Calculated properties

Compound & Space group & Functional & Modulus of elasticity in shear [GPa] & Young's modulus E [GPa] & Poisson's ratio σ & Mass density [g cm⁻³] & Bulk modulus of elasticity [GPa] & Elastic anisotropy index Aᵁ \\
\hline
hexagonal AlC2SSc4 & P-6m2, No. 187 & r2SCAN meta-GGA & 73.6 & 180 & 0.22 & 3.28 & 107 & 0.17 \\
monoclinic Al2GaV2 & C2/c, No. 15 & r2SCAN meta-GGA & 56.5 & 145 & 0.28 & 5.10 & 109 & 0.92 \\
cubic Al2LiRh & Fm-3m, No. 225 & r2SCAN meta-GGA & 65.7 & 169 & 0.28 & 5.05 & 130 & 2.0 \\
hexagonal Sb3Sc10Sn3 & P-62m, No. 189 & r2SCAN meta-GGA & 51.2 & 126 & 0.23 & 5.26 & 78.2 & 0.04 \\
Ti4NbIr3 & Pmmm & r2SCAN meta-GGA & 80.7 & 215 & 0.33 & 11.7 & 210 & 0.54 \\
triclinic CaMnO7P2 & P-1, No. 2 & r2SCAN+U & 39.7 & 100 & 0.26 & 3.43 & 61.2 & 1.8 \\
orthorhombic CaMnO2 & Pmmn, No. 59 & r2SCAN+U & 69.4 & 178 & 0.28 & 4.29 & 135 & 0.25 \\
tetragonal AuPt2Sr5 & I4/mcm, No. 140 & r2SCAN meta-GGA & 13.7 & 36.4 & 0.33 & 6.80 & 35.7 & 0.45 \\